DFT results

With DFT-PBEsol, we obtain for Cu2SrAs2 (space group I4/mmm, tetragonal) a unit-cell volume of 185.7 Å³ and a number of formula units Z of 2. Calculations on Bi2O2(SO4) (space group C2/c) with DFT-r2SCAN yield a unit cell volume of 472.3 Å³ and a number of formula units Z of 4. With DFT-r2SCAN, we obtain for Zn15Co2La2 (space group R-3m, rhombohedral) a conventional cell volume (hexagonal axes, Z = 3) of 906.3 Å³ and a volume per atom of 15.90 Å³. Calculations on SnPbSeTe (space group R3m, rhombohedral) with DFT-PBEsol yield a conventional cell volume (hexagonal axes) of 356.6 Å³ and a number of formula units Z of 3. With r2SCAN+rVV10, we obtain for Zn6K3Sb4As2 (space group I4/mmm, tetragonal) a conventional cell volume of 764.7 Å³ and a number of atoms in the cell of 30. Calculations on Ti3Si3Mo2Ru4 (space group I4/mmm, tetragonal) with DFT-PBEsol yield a volume of the conventional unit cell (24 atoms) of 325.3 Å³. Calculations on Be2GeSiBN5 (space group C2, monoclinic) with DFT-r2SCAN yield a unit cell volume of 325.2 Å³ and a number of atoms in the cell of 40. With DFT-r2SCAN, we obtain for HgCaBr2 (space group R-3m, rhombohedral) a conventional cell volume (hexagonal axes, 12 atoms) of 440.5 Å³.